Calculated properties

When Ni3Pt2B2 in C2/c is calculated with r²SCAN, the width of the photon-energy range with indefinite permittivity is 0.00 eV, the C* is 7, the L* is 79, the CIE a* is 1, the b* is 7 and the lowest plasma energy Ep over electric-field directions is 2.95 eV.

When the praseodymium bismuth palladium selenide Pr4BiPdSe3 in Amm2 is calculated with r²SCAN+rVV10, the width of the photon-energy range with indefinite permittivity is 0.00 eV, the C* is 2, the L* is 63, the CIE a* is 1, the b* is -2 and the lowest plasma energy Ep over electric-field directions is 2.76 eV.

When the titanium iron silicide Ti2FeSi2 in C2/m is calculated with r²SCAN+rVV10, the width of the photon-energy range with indefinite permittivity is 0.00 eV, the C* is 3, the L* is 76, the CIE a* is 0.00, the b* is 3 and the lowest plasma energy Ep over electric-field directions is 1.57 eV.

When Zr3Nb2 in R-3m is calculated with r²SCAN, the width of the photon-energy range with indefinite permittivity is 0.00 eV, the C* is 2, the L* is 77, the CIE a* is 2, the b* is -1 and the lowest plasma energy Ep over electric-field directions is 3.97 eV.

When IrGa2 in Fddd is calculated with r²SCAN+rVV10, the width of the photon-energy range with indefinite permittivity is 0.00 eV, the C* is 10, the L* is 72, the CIE a* is 7, the b* is 7 and the lowest plasma energy Ep over electric-field directions is 4.54 eV.

When intermetallic Nb3W2Mo4 in P-3m1 is calculated with r²SCAN, the width of the photon-energy range with indefinite permittivity is 0.00 eV, the C* is 3, the L* is 81, the CIE a* is 3, the b* is -1 and the lowest plasma energy Ep over electric-field directions is 6.53 eV.

We ran r²SCAN+rVV10 on Sc5Sb4S in I4/mmm and found that its width of the photon-energy range with indefinite permittivity is 0.00 eV, its C* is 1, its L* is 71.1, its CIE a* is 0.00, its b* is 1 and its lowest plasma energy Ep over electric-field directions is 2.02 eV.

We ran r²SCAN on Hf6C5N in C2/m and found that its width of the photon-energy range with indefinite permittivity is 0.00 eV, its C* is 4, its L* is 68.8, its CIE a* is 0.00, its b* is 4 and its lowest plasma energy Ep over electric-field directions is 4.50 eV.